Calculated properties

PET-MAD-S 1.6 (machine-learned potential) run on C1 Ga1 Zr2 [#166] finished: unit cell volume (hexagonal axes) = 204.3 Å³, number of atoms in the cell = 12
rev-vdW-DF2 run on Ti2BC [Amm2] finished: cell volume V = 78.50 Å³, number of atoms in the cell = 8, volume per atom = 9.813 Å³
PET-OMat-S (machine-learned potential) run on Li3Ti3Ir3Sn2Si [Imm2] finished: unit cell volume = 359.5 Å³, number of atoms in the cell = 24
DFT (PBEsol) run on CaCdCu4O6 [P21/m] finished: conventional cell volume = 285.8 Å³, number of atoms in the cell = 24
r2SCAN+rVV10 run on F4 Rb1 Ti1 [#123] finished: cell volume V (Z = 1) = 100.4 Å³
DFT (PBEsol) run on Ba2SnTe5 [Cm] finished: cell volume (16 atoms) = 588.6 Å³
r2SCAN meta-GGA run on cubic CaTiO3 [Pm-3m] finished: unit cell volume (Z = 1) = 57.15 Å³
r2SCAN+D4 run on C5H5FIN [#11] finished: cell volume V = 357.3 Å³, number of atoms in the cell = 26, volume per atom = 13.74 Å³
PBEsol+SOC run on Al finished: unit-cell volume = 64.56 Å³, number of atoms in the cell = 4
DFT (PBEsol) run on Ca4 Ir2 N4 Pt1 Ti1 [#69] finished: volume of the conventional unit cell = 763.2 Å³, number of formula units Z = 4
r2SCAN meta-GGA run on C2 Si1 Zr4 [#63] finished: unit-cell volume (28 atoms) = 453.3 Å³, volume per atom = 16.19 Å³
AM05 run on A15 W finished: unit cell volume = 125.2 Å³, number of atoms in the cell = 8
r2SCAN meta-GGA run on Ge1 Mg1 Ni2 [#225] finished: cell volume = 199.0 Å³, number of formula units Z = 4, volume per atom = 12.44 Å³
PET-MAD-S 1.6 (machine-learned potential) run on Ga1 In1 Ru4 Sc2 [#123] finished: unit-cell volume = 124.6 Å³, number of formula units Z = 1
DFT (PBEsol) run on Cl1 Na1 finished: unit cell volume = 175.4 Å³, number of formula units Z = 4
r2SCAN meta-GGA run on Co1 Mn2 S4 [#12] (remark: not the ground state; doubtful: the cell isn't fully relaxed) finished: cell volume V (14 atoms) = 230.2 Å³, volume per atom = 16.44 Å³
r2SCAN meta-GGA run on La1 S4 Sc3 [#221] finished: conventional cell volume (8 atoms) = 161.4 Å³
MACE-MPA-0 (machine-learned potential) run on MgSnO3 [I4/mcm] finished: volume of the unit cell = 243.8 Å³, number of atoms in the cell = 20
DFT-LDA run on Ga5 In1 N6 [#157] finished: volume of the unit cell = 140.0 Å³, number of atoms in the cell = 12, volume per atom = 11.67 Å³
HSE06 hybrid DFT run on Lu1 O6 Sc2 Sn3 [#12] finished: unit cell volume (24 atoms) = 369.8 Å³, volume per atom = 15.41 Å³
DFT-LDA run on SbS [P63/mmc] finished: cell volume = 84.81 Å³, number of formula units Z = 2
r2SCAN meta-GGA run on Al6 Mo1 Ti1 [#65] finished: volume of the unit cell = 242.2 Å³, number of formula units Z = 2
DFT (PBE) run on Ga3B2P3Sb2 [R3m] finished: cell volume V (hexagonal axes) = 600.5 Å³, number of formula units Z = 3
PET-OMat-S (machine-learned potential) run on KBiHf2O6 [Pmm2] finished: unit cell volume = 143.5 Å³, number of atoms in the cell = 10